We ran r²SCAN with HSE06 band edges on antisite yttrium on the cesium sublattice in Cs3Y(PO4)2 (P21) (site 2a at 0.33 0.6 0.96) (remark: further charges may be stable) and found that its zero-phonon transition energy for hole capture by the q = +1 defect is 4.85 eV, its reorganisation energy λ for hole capture by a centre of charge +1 is 1.17 eV, its average phonon energy for hole capture in charge state +1 is 44 meV, its classical barrier ΔEb for non-radiative hole capture in the +1 charge state is 2.89 eV, its PL peak position for radiative hole capture by the +1 charge state is 3.68 eV and its emission linewidth at 300 K for hole capture by the +1 charge state is 0.64 eV.
We ran r²SCAN shifted to the HSE06 gap on PbMgHgF6 (P-31c) and found that its ordinary index no at 589 nm (E ⊥ c) is 1.68 and its refractive index along the c axis at 589 nm is 1.65.
We ran r2SCAN on SrRhCu (C2/m) and found that its ρλ along the worst axis is 59.3 ×10⁻¹⁶ Ω m² and its spin polarisation of the current is -2 %.
We ran r²SCAN+rVV10 on amorphous silicon aluminum zirconium oxide (Al/(Si+Al+Zr) = 0.29, Zr/(Si+Al+Zr) = 0.21) (remark: a learned potential made the glass; this method failed its lab check; its conductivities tend to be low) and found that its 600 K thermal conductivity by the Allen-Feldman (AF) method is 1.07 W/mK.
We ran r²SCAN+rVV10 shifted to the HSE06 gap on C11H9CdN7O4 (P-1) and found that its long-wavelength refractive index is 1.80, its high-frequency relative permittivity is 3.25, its refractive index n (λ = 589 nm) is 1.85, its static electronic birefringence is 0.378, its birefringence at 589 nm is 0.423 and its Abbe coefficient is 21.
When a boron-on-carbon substitution paired with a beryllium-on-silicon substitution in 4H-carborundum is calculated with r2SCAN (remark: B_C–Be_Si(+2) can rearrange into a lower defect; B_C–Be_Si(+2) has rearranged away from the named sites; B_C–Be_Si can rearrange into a lower defect), the metastable (+2/+1) double donor level above the valence band is 0.52 eV.
We ran r2SCAN on vacancy-assisted diffusion of substitutional gallium on aluminum sites in aluminium nitride (-3 charge state) and found that its migration energy in the (0 0 1) plane is 2.22 eV, its highest solute-jump saddle-point energy Esp is 1.96 eV and its upper limit of the migration energy for three-dimensional diffusion is 2.52 eV.
We ran HSE06 on a rubidium monovacancy in rubidium dihydrogen phosphite (P21/c) (site 4e at 0.4 0.24 0.49) (remark: further charges may be stable) and found that its (0/-1) acceptor level above the valence band is 1.13 eV and its (0/-1) acceptor level below the conduction band is 6.97 eV.
We ran HSE06 on LaNiPuO6 (P-31c) and found that its maximum absolute local magnetic moment on Ni (atomic-sphere integration) is 1.70 μB, its maximum absolute local magnetic moment on Pu (atomic-sphere integration) is 1.34 μB and its maximum absolute local magnetic moment on O (atomic-sphere integration) is 0.14 μB.
We ran PBEsol on La3Zn2N3P2 (I4/mmm) and found that its ΔHf is -0.91 eV per atom.
We ran r2SCAN on a gold-on-platinum substitution (site 2 of 2) in V5Pt4Pd (P4/mmm) (12.5% Au) and found that its density of states within about 0.4 eV of the Fermi energy is 0.836 states/eV per atom.
We ran r2SCAN on YWN3 (Pmc21) (remark: signs depend on the cell's orientation) and found that its piezoelectric modulus e15 is 1.15 C/m2, its piezoelectric modulus e24 is 0.67 C/m2, its piezoelectric modulus e31 is 0.64 C/m2, its piezoelectric modulus e32 is 0.13 C/m2 and its piezoelectric modulus e33 is 3.41 C/m2.
When C10H10Cl2N2O4 (P21/c) is calculated with r²SCAN+rVV10, the E above hull is 241 meV per atom, the cohesive energy of the solid is 4.83 eV per atom and the density ρ is 1.87 g cm⁻³.
When antisite strontium on the bismuth sublattice in Sr2Bi2O2S3 (C2/m) is calculated with HSE06, the (0/-1) acceptor level above the valence band is 0.00 eV and the (0/-1) acceptor level below the conduction band is 2.08 eV.
When ZrPtAl (P-62c) is calculated with r2SCAN, the number of electrons in occupied 4d states per Zr atom is 3.0, the occupied Zr 4d band center relative to the Fermi level is -2.63 eV, the number of electrons in occupied 5d states per Pt atom is 8.9, the occupied Pt 5d band center relative to the Fermi level is -4.24 eV, the number of electrons in occupied 3p states per Al atom is 2.4 and the occupied Al 3p band center relative to the Fermi level is -3.17 eV.
When SnIrF6 (R-3) is calculated with r2SCAN, the bulk modulus B is 30 GPa.